Li₁₀Fe₆V(PO₄)₈ (space group P1) was studied in r2SCAN+U (remark: the magnetic order is undecided), where its magnetic moment per atom equals 0.1 μB per atom.

La₈P₃Se₄S (space group R-3m) was studied in r2SCAN+rVV10 (remark: metallic, and in good metals electrons carry most of the heat), where its ratio of bulk modulus to shear modulus equals 1.79, its P-wave velocity VP equals 4.80 km/s, its vt equals 2.72 km/s, its average speed of sound equals 3.02 km/s, its ΘD equals 298 K and its minimum phonon thermal conductivity equals 0.62 W m-1 K-1.

Within r2SCAN+rVV10, the (0001) surface of In₄Ga₃O₉(AsO₄) (space group R-3) is found to have a surface electron affinity χ from a semilocal functional of 8.23 eV and a surface ionisation potential from a semi-local functional of 10.52 eV.

Ca₂FeSbO₆ (space group I4/m) was studied in r2SCAN+U, where its iron 3d occupation number per atom equals 5.6, its mean energy of the filled iron 3d states measured from the valence band edge equals -5.62 eV, its antimony 5s occupation number per atom equals 0.6, its mean energy of the filled antimony 5s states measured from the valence band edge equals -8.24 eV, its antimony 5p occupation number per atom equals 1.0 and its mean energy of the filled antimony 5p states measured from the valence band edge equals -4.85 eV.

Cr₂CoNi (space group Pmmm) was studied in DFT (r2SCAN), where its volume-normalised absorption cross-section of a small spherical particle in water over 400–700 nm equals 7.4 μm²/μm³ and its volume-normalised absorption cross-section of a small spherical particle in water over 700–1350 nm equals 4.1 μm²/μm³.

MnInGaBr4 (space group P21/m) was studied in r2SCAN+U+rVV10, where its minimum Mn–Br interatomic distance equals 2.48 Å, its minimum Ga–Br interatomic distance equals 2.96 Å and its minimum In–Br interatomic distance equals 3.19 Å.

Within r2SCAN+U, Cs₂Co₃FeF₁₂ (space group R-3m) is found to have a g(EF) of 0.14 per eV per atom.

Within DFT (r2SCAN), Sr2AgIrO6 (space group P-1) is found to have a pressure coefficient of the band gap dE_g/dP of -5.6 meV/GPa, a calculated band gap volume deformation potential of 0.52 eV, a calculated slope of the minimum direct gap vs. ln(V/V0) of -0.13 eV, a relative change in magnetic moment per unit volumetric strain, (dM/M)/(dV/V) of 0.33 and an incompressibility K of 92.4 GPa.

Within DFT (r2SCAN), a neutral Mg vacancy in MgGeP2 (space group I-42d) is found to have a total magnetic moment change ΔM upon vacancy formation of 2 μB.

Within hybrid DFT (HSE06), BaAgHgF₆ (space group P1) is found to have a max. abs. magnetic moment per Ag atom (within atomic spheres) of 0.61 μB and a max. abs. magnetic moment per F atom (within atomic spheres) of 0.10 μB.

Within hybrid DFT (HSE06), a (100)-oriented Mg₂Zn₃Se₅ surface (space group I-4m2) (8.1 Å thin film) is found to have an E_vac − E_VBM of 6.6 eV.

Within DFT (r2SCAN), Ru₃Co₂Ni (space group P3m1) (remark: without LO-TO splitting) is found to have an ω_max(Γ) of 294 cm-1.

Pu₂IBr₃ (space group C2/m) was studied in hybrid DFT (HSE06), where its calculated Eg equals 0.0 eV.

Within DFT (r2SCAN), V₅Ni (space group Cmmm) is found to have a density of 6.81 g/cm^3.

Within DFT (r2SCAN), YZn₂Ge₂ (space group Cmcm) is found to have a mean imaginary part of the interband dielectric function from 800 to 2500 nm of 34.

Within DFT (r2SCAN), HfZrRh (space group I4mm) is found to have a g(EF) of 0.69 per eV per atom.

PrZnSbO (space group P4/nmm) was studied in DFT (r2SCAN), where its root-mean-square displacement of Pr along one axis at 298 K equals 0.084 Å, its root-mean-square displacement of Zn along one axis at 298 K equals 0.127 Å, its root-mean-square displacement of Sb along one axis at 298 K equals 0.107 Å and its root-mean-square displacement of O along one axis at 298 K equals 0.089 Å.

Within r2SCAN with the coupling to phonons, CsHo₂Te₃ (space group R3m) is found to have a linear specific heat coefficient at the r2SCAN level of 5.29 mJ/(mol K²).

amorphous B2Ba2O5 on GaN was studied in r2SCAN with hybrid band edges (remark: a learned potential made the glass; this method failed a lab check: barrier for electrons), where its conduction band offset (B₂Ba₂O₅ relative to GaN) equals 2.083 eV.

Within r2SCAN+rVV10, Cs₃Pm₂BiSe₆ (space group C2/m) is found to have an electron effective mass at 6° from the normal to the ab plane of 0.55 m_0, an electron mass parallel to the b-axis of 0.62 m_0 and a me* (6° from [100]) of 0.67 m_0.

Within hybrid DFT (HSE06), YGa2AlN4 (space group I-4) (remark: doubtful: it includes the strain energy of another functional's geometry) is found to have an E_f of -0.9 eV atom⁻¹.

GeC (space group P63/mmc) (-3.6% uniaxial strain along [0001], other dimensions held) was studied in hybrid DFT (HSE06), where its calculated Eg (direct) equals 0.954 eV.

Within DFT (r2SCAN), Y2TiIr4Si3 (space group P-4m2) is found to have an avg. Bader charge (Y) of 1.80 e, an avg. Bader charge (Ti) of 1.41 e, an avg. Bader charge (Ir) of -1.87 e and an avg. Bader charge (Si) of 0.81 e.

The (100) surface of ScHf4TaGe4 (space group P4/m) was studied in DFT (r2SCAN), where its electron work function equals 3.5 eV.